{"formula": "rhombohedral Hf3WAl8", "sg": "R3m, No. 160", "xc": "r²SCAN", "theoretical band gap [eV]": 0.0}
{"formula": "trigonal Cs3TlMn2Br8", "sg": "P-3m1, No. 164", "xc": "HSE06", "theoretical band gap [eV]": 4.5}
{"formula": "C13H18N2O4S", "sg": "P-1", "xc": "r²SCAN+rVV10", "theoretical band gap [eV]": 3.6}
{"formula": "rhombohedral Cd4Zn3Se7", "sg": "R3m, No. 160", "case": "at the lattice parameters of Cd4Zn3S7", "xc": "HSE06", "theoretical band gap [eV]": 1.9}
{"formula": "hexagonal Sc2O2S", "sg": "P63/mmc, No. 194", "xc": "an optimally tuned hybrid", "theoretical band gap [eV]": 3.8}
{"formula": "monoclinic Ni2V2O7", "sg": "C2/m, No. 12", "xc": "HSE06", "theoretical band gap [eV]": 3.2}
{"formula": "tetragonal Tl2SeCl2Br4", "sg": "I4/m, No. 87", "xc": "GGA-PBEsol", "theoretical band gap [eV]": 1.7}
{"formula": "trigonal Cs2Mg2Si2O7", "sg": "P-31m, No. 162", "xc": "PBE0", "theoretical band gap [eV]": 6.9}
{"formula": "monoclinic Rb3K3FeBr8", "sg": "C2/m, No. 12", "xc": "HSE06", "theoretical band gap [eV]": 3.9}
{"formula": "orthorhombic SrGa2Te2Se2", "sg": "Cccm, No. 66", "xc": "HSE06", "theoretical band gap [eV]": 1.8}
{"formula": "rhombohedral Nb4Se7S", "sg": "R3m, No. 160", "xc": "r²SCAN+D3(BJ)-ATM", "theoretical band gap [eV]": 0.0}
{"formula": "tetragonal SiC", "sg": "I-4, No. 82", "xc": "PBE0", "theoretical band gap [eV]": 2.4, "experiment": "SiC (phase not stated): band gap 3.0 eV (indirect)"}
{"formula": "B3 MgO", "xc": "LAK", "theoretical band gap [eV]": 4.5, "experiment": "MgO (magnesia, Fm-3m): band gap 7.8 eV"}
{"formula": "hexagonal Ca2Mg2CuP3", "sg": "P63/mmc, No. 194", "xc": "an optimally tuned hybrid with spin-orbit coupling", "theoretical band gap [eV]": 1.2}
{"formula": "tetragonal Ta7Co", "sg": "I4/mmm, No. 139", "xc": "HSE12", "theoretical band gap [eV]": 0.0}
{"formula": "orthorhombic Eu(HF2)2", "sg": "Fddd, No. 70", "xc": "HSE06", "theoretical band gap [eV]": 3.2}
{"formula": "hexagonal BaCd2", "sg": "P6/mmm, No. 191", "xc": "HSE06", "remark": "doubtful: it relaxed to a cell whose proportions differ from the given one's by over 8%", "theoretical band gap [eV]": 0.0}
{"formula": "trigonal MgCd2F6", "sg": "P-31m, No. 162", "case": "at the lattice parameters of MgZn2F6", "xc": "HSE06", "theoretical band gap [eV]": 6.3}
{"formula": "rhombohedral K3Tl3MnBr8", "sg": "R-3m, No. 166", "xc": "HSE06", "theoretical band gap [eV]": 4.3}
{"formula": "AgZnVO4", "sg": "I-4", "xc": "GW (G₀W₀@r²SCAN)", "theoretical band gap [eV]": 4.2}
{"formula": "monoclinic KVMoO6", "sg": "Cm, No. 8", "xc": "HSE06", "theoretical band gap [eV]": 4.2}
{"formula": "orthorhombic EuMnSbF", "sg": "Pmmn, No. 59", "case": "under an applied pressure of 3 GPa", "xc": "r²SCAN", "remark": "doubtful: the gap is so narrow that the bands may be crossed or inverted", "theoretical band gap [eV]": 0.1}
{"formula": "tetragonal YOI", "sg": "P4/nmm, No. 129", "xc": "HISS", "theoretical band gap [eV]": 4.8}
{"formula": "trigonal NbTi5C6", "sg": "P-3m1, No. 164", "case": "+3% axial strain along [0001] at fixed cross-section", "xc": "HSE06", "theoretical band gap [eV]": 0.0}
{"formula": "monoclinic Mg(HSO4)2·H2O", "sg": "P21/c, No. 14", "xc": "HSE06", "theoretical band gap [eV]": 8.1}
{"formula": "Nb4Cr3", "sg": "P6/mmm", "xc": "HISS", "theoretical band gap [eV]": 0.0}
{"formula": "rhombohedral InGa4PAs4", "sg": "R3m, No. 160", "xc": "HSE06", "theoretical band gap [eV]": 0.9}
{"formula": "orthorhombic AlGaNAs", "sg": "Pmm2, No. 25", "case": "Pmm2 ordering, 44% unlike pairs", "xc": "HSE06", "theoretical band gap [eV]": 0.0}
{"formula": "tetragonal Ca3Al2O6", "sg": "I4/mmm, No. 139", "xc": "HSE06", "theoretical band gap [eV]": 4.2}
{"formula": "cubic Ru2CuAl", "sg": "Fm-3m, No. 225", "xc": "HSE06", "theoretical band gap [eV]": 0.0}
{"formula": "monoclinic Ca3UO6", "sg": "P21/c, No. 14", "xc": "HSE06", "theoretical band gap [eV]": 4.2}
{"formula": "orthorhombic Te2S", "sg": "Fdd2, No. 43", "xc": "r²SCAN+rVV10", "theoretical band gap [eV]": 0.9}